First-principles data

[DFT-r2SCAN] La2ThS5 (No. 62), absolute temperature 600 K: lattice thermal conductivity along the a axis within a single 100 nm grain = 0.94 W/m-K, grain-interior phonon thermal conductivity parallel to b at 100 nm grain size = 1.2 W/m-K, phonon thermal conductivity in the c direction inside one 100 nm grain = 1.1 W/m-K
[DFT-HSE06] amorphous Si2N2O, O vacancy (remark: this method missed its lab check in oxides; a learned potential made the glass): site-to-site standard deviation of the vertical transition level (+2 → +1) relative to the valence band maximum = 0.45 eV, site-to-site standard deviation of the vertical transition level (+1 → 0) relative to the valence band maximum = 1.10 eV
[r2SCAN+rVV10] ordered Hg0.25Cd0.75Te (No. 121): in-plane (ab) hole effective mass = 0.55 m_0, effective hole mass along the crystallographic c axis = 0.56 m_0
[DFT-r2SCAN] Gd5Ge3C (No. 193): d(log moment)/d(log volume) = -0.04, bulk modulus = 74.5 GPa
[r2SCAN+U] Ni2CrV3(PO4)6 (P1): stiffness matrix element C45 = -9.9 GPa, stiffness matrix element C46 = 3.5 GPa, stiffness matrix element C56 = 5.1 GPa
[DFT (LDA)] ordered Mo0.5W0.5Ge2 (No. 65): volume per atom = 14.7 Å³/atom
[r2SCAN+rVV10] C10H8CdN6Se2 (P21/c): stiffness matrix element C44 = 7.2 GPa, stiffness matrix element C55 = 3.2 GPa, stiffness matrix element C66 = 2.3 GPa, stiffness matrix element C15 = -0.8 GPa, stiffness matrix element C25 = 0.2 GPa, stiffness matrix element C35 = -1.8 GPa
[DFT-r2SCAN] Cu6Zn5Al (No. 65): visible light transmittance of a 10 nm film = 57 %, hyperbolic window width = 0.00 eV, interband ε2 averaged over 800–2500 nm = 4.8